Computed values

* lithium platinate (Li2PtO3) (C2/m), (0 1 0) surface plane, 13.5 Å film: r²SCAN γ_surf 3.06 J/m²
* Sr2As (I4/mmm), (1 0 0) surface plane, 9.5 Å film: r2SCAN+D4 γ_surf 0.44 J/m²
* NdBi3S6 (P21/m), (100) surface: r2SCAN+rVV10 γ_surf 0.44 J/m²
* LiLuW2O8 (P2/c), (011) surface: r2SCAN+rVV10 γ_surf 0.91 J/m²
* Th3Fe14Be (P-62m), (20-21) surface plane: r²SCAN γ_surf 2.02 J/m²
* ZrAg2 (I4/mmm), (0 0 1) surface plane: r²SCAN γ_surf 1.48 J/m²
* V3GeC (Cmcm), (1 3 0) surface plane: PBEsol γ_surf 2.00 J/m²
* MgSc2O (R3m), (11-20) surface plane, 4.8 Å film: LDA (remark: doubtful: it includes the strain energy of another functional's geometry) γ_surf 1.37 J/m²
* Cu2HgGeSe2Te2 (Fmm2), (110) surface, 11.9 Å film: LDA (remark: doubtful: it includes the strain energy of another functional's geometry) γ_surf 0.76 J/m²
* tungsten sulfoselenide (WSeS) (P321), (0001) surface plane: r2SCAN+rVV10 γ_surf 0.15 J/m²
* AlSF (P42/mmc), (102) surface: PBEsol γ_surf 0.80 J/m²
* calcium orthogermanate (Ca2GeO4) (Fd-3m), (1 0 0) surface plane: r²SCAN γ_surf 0.88 J/m²
* C14 Laves phase TaFe2, (10-11) surface plane: r²SCAN γ_surf 2.97 J/m²
* Sr3TeS2 (C2/m), (3 0 -1) surface plane: r2SCAN+rVV10 γ_surf 0.48 J/m²
* NiTi2Te4 (C2/m), (101) surface: r²SCAN γ_surf 0.29 J/m²
* Li4MgGe (P-3m1), (10-11) surface plane: r²SCAN γ_surf 0.54 J/m²
* HfCuGe2 (P4/nmm), (100) surface, 7.5 Å film: r²SCAN γ_surf 1.77 J/m²
* CaRhCoP2 (I-4m2), (100) surface, 3.9 Å film: PET-OMat-S (machine-learned potential) γ_surf 1.13 J/m²
* Sr13Rh2 (P-1), (132) surface, ending in 2 Sr over Sr9Rh2: r²SCAN γ_surf 0.41 J/m²
* Mn3Zn11 (Immm), (011) surface: r²SCAN (remark: perhaps lowered by a distortion) γ_surf 1.07 J/m²
* RbNa2NbO4 (P21/m), (0 1 0) surface plane: r²SCAN (remark: perhaps lowered by a distortion) γ_surf 0.39 J/m²
* gamma-cuprous bromide (F-43m), (2 1 1) surface plane: r2SCAN+rVV10 γ_surf 0.25 J/m²
* TiW3 (Fm-3m), (2 1 1) surface plane: r²SCAN γ_surf 3.37 J/m²
* ZrRu3C (Pm-3m), (1 1 0) surface plane: r²SCAN γ_surf 2.86 J/m²
* Zr2Al3 (Fdd2), (1 0 0) surface plane: r2SCAN+rVV10 γ_surf 2.05 J/m²
* manganese(II) telluride (MnTe) (F-43m), (1 1 0) surface plane: r²SCAN γ_surf 0.40 J/m²
* ZrTaN (P4/nmm), (0 0 1) surface plane: r²SCAN γ_surf 1.77 J/m²
* Li2ZnSi (P63/mmc), (0001) surface plane, 16.3 Å film: MS-PBEl (remark: doubtful: it includes the strain energy of another functional's geometry) γ_surf 0.38 J/m²
* MgAu (P42/mmc), (1 1 1) surface plane: r²SCAN γ_surf 0.95 J/m²
* AgHgSe (C2/m), (1 1 0) surface plane: r²SCAN γ_surf 0.22 J/m²
* MoSi2-type Ti2Zn, (1 0 1) surface plane: r²SCAN γ_surf 2.10 J/m²
* spinel MnFe2O4 (Fd-3m), (100) surface: r2SCAN+U (remark: may be polar) γ_surf 1.49 J/m²